Computed values

Formula  Symmetry  Method  Unscreened plasma frequency [eV]  Fermi-surface rms average of vF [×10⁵ m/s]  Figure of merit ρ0λ [×10⁻¹⁶ Ω m²]  Minimum plasma frequency [eV]  Plasma frequency along the direction where it is highest [eV]  Product of bulk resistivity and mean free path (ρ0λ) along the optimal axis [×10⁻¹⁶ Ω m²]
Sn2ScLa2  P4/mbm  DFT (r2SCAN)  2.06  3.00  37.4  1.50  2.28  31.7